crystal & symmetry & functional & result \\
\hline
MgZr2Sn & I4/mmm & r²SCAN & unit cell volume 173.4 Å³; number of atoms in the cell 8 \\
rhombohedral Na2ScO6I & R-3 & GGA-PBEsol & cell volume (hexagonal axes, Z = 3) 350.7 Å³ \\
Ag2Au5 & R-3m & r²SCAN & cell volume (hexagonal axes, 21 atoms) 367.2 Å³; volume per atom 17.48 Å³ \\
orthorhombic LiSbS2 & Pmmm & LDA & unit cell volume (4 atoms) 86.89 Å³; volume per atom 21.72 Å³ \\